Computed values

| Compound | Symmetry | Method | Result |
|---|---|---|---|
| C28H18Cl6 | P-1, no. 2 | r²SCAN+rVV10 | gap slope with pressure -169 meV/GPa; theoretical gap slope with log volume 1.96 eV; theoretical least direct gap slope with log volume 2.16 eV; hydrostatic bulk modulus 11.5 GPa |
| Cs2SrP2O7 | C2/c, no. 15 | DFT-r2SCAN | gap slope with pressure 113 meV/GPa; theoretical gap slope with log volume -5.37 eV; theoretical least direct gap slope with log volume -5.37 eV; hydrostatic bulk modulus 47.5 GPa |
| NiTa2F12 | P-1 | r²SCAN+U+rVV10 | gap slope with pressure -17.3 meV/GPa; theoretical gap slope with log volume 0.43 eV; theoretical least direct gap slope with log volume 0.55 eV; log moment slope with log volume -0.01; hydrostatic bulk modulus 25.1 GPa |
| KCu2TaSe4 | Ama2, no. 40 | r²SCAN+rVV10 | gap slope with pressure -37.0 meV/GPa; theoretical gap slope with log volume 0.97 eV; theoretical least direct gap slope with log volume 0.79 eV; hydrostatic bulk modulus 26.3 GPa |
| Li4P4O8N4H4·4H2O | P-1, no. 2 | DFT-r2SCAN | gap slope with pressure 118 meV/GPa; theoretical gap slope with log volume -4.12 eV; theoretical least direct gap slope with log volume -4.31 eV; hydrostatic bulk modulus 34.8 GPa |
| NaBa4Al2B8O18Cl3 | P4_2nm, no. 102 | DFT-r2SCAN | gap slope with pressure 50.2 meV/GPa; theoretical gap slope with log volume -3.16 eV; theoretical least direct gap slope with log volume -3.16 eV; hydrostatic bulk modulus 63.0 GPa |
| Sr2MnTiO6 | Fm-3m, no. 225 | r²SCAN+U | gap slope with pressure 35.4 meV/GPa; theoretical gap slope with log volume -6.70 eV; theoretical least direct gap slope with log volume -6.70 eV; log moment slope with log volume 0.48; hydrostatic bulk modulus 189 GPa |
| CuPt-ordered GaAlAs2 | - | DFT-r2SCAN | gap slope with pressure 82.6 meV/GPa; theoretical gap slope with log volume -6.13 eV; theoretical least direct gap slope with log volume -6.13 eV; hydrostatic bulk modulus 74.2 GPa |